DFT results

## Ti3SSe3Te2 (P3m1, no. 156)
rVV10 results
remark: without LO-TO splitting
highest optical phonon frequency at Γ: 315 1/cm

## cesium gadolinium oxide (Cs3GdO3) (C2/m, no. 12)
r2SCAN+rVV10 results
Gd–O nearest-neighbor distance: 2.13 Å
Cs–O nearest-neighbor distance: 2.77 Å

## magnesium beryllium telluride (MgBe3Te4) (C2, no. 5)
G0W0 with spin-orbit coupling results
calculated energy gap: 3.11 eV

## barium calcium tantalum oxide (Ba3CaTa2O9) (P-3m1, no. 164), holes
HSE06+SOC results
maximum S²σ/τ at 300 K: 33 ×10¹⁰ W/(m K² s)
maximum S²σ/τ at 600 K: 48 ×10¹⁰ W/(m K² s)
maximum S²σ/τ at 900 K: 54 ×10¹⁰ W/(m K² s)

## palladium silver selenide (Pd3AgSe) (Pa-3, no. 205)
DFT-r2SCAN results
bulk elastic modulus: 125 GPa

## iron aluminum sulfide (FeAl2S4) (Fd-3m, no. 227)
DFT-r2SCAN results
energy above the hull (EAH): 0.0 meV/atom
E_coh per atom: 4.43 eV atom⁻¹
calculated density: 3.14 g/cm3

## I41/a ZrGeO4(001) on Fm-3m SrTe(100)
r2SCAN+rVV10 with HSE06 band edges results
hole barrier from ZrGeO4 into SrTe: -3.70 eV
electron barrier from SrTe into ZrGeO4: -0.0760 eV

## WSi2(001) on Ca3AsN(001), lattice match 4
r2SCAN+rVV10 results
shortest nearest-neighbour distance across the interface: 1.69 Å
interface dipole Δ: 2.79 eV

## yttrium rhodium gallium silicide (Y3RhGa3Si2) (P-62m, no. 189)
DFT-r2SCAN results
average volume per atom: 19.1 A^3/atom

## TiMoNi2Al4 (Pmm2), Mn substituting for Mo, 1 in 4
HISS results
near-Fermi-level density of states (DOS, window half-width ≈ 0.4 eV): 0.293 states/eV per atom
spin polarization ratio near the Fermi energy: 13.30 %
total magnetic moment per cell: 7.952 μ_B
largest on-site spin moment: 4.054 μ_B

## rubidium rhodium oxide (RbRh3O6) (C2/m, no. 12)
DFT-PBEsol results
average volume per atom: 15.7 A^3/atom

## Na7U5Si4O24 (P-1)
r2SCAN+U results
spacing between the uppermost valence band and the next one of like spin: 0.00 eV
ΔE to VB top of opposite spin: 0.89 eV

## francium americium selenide (FrAmSe4) (P4/nbm, no. 125)
r2SCAN+rVV10 results
net magnetic moment μ: 1.01 μB/atom

## magnesium ruthenium boride (Mg2RuB6) (Pbam, no. 55)
DFT-r2SCAN results
C11: 448 GPa
C12: 108 GPa
C13: 92.1 GPa
C22: 406 GPa
C23: 98.7 GPa
C33: 334 GPa

## lanthanum copper aluminum sulfide (LaCu2AlS4) (I222, no. 23)
DFT-r2SCAN results
refractive index for light polarized along the a axis: 2.834
n (E ∥ b): 2.875
refractive index for polarisation parallel to the c-axis: 2.720

## AgSn2 intermetallic (I4/mcm, no. 140)
DFT-r2SCAN results
closest Ag–Ag contact distance: 2.92 Å
Ag–Sn nearest-neighbor distance: 3.01 Å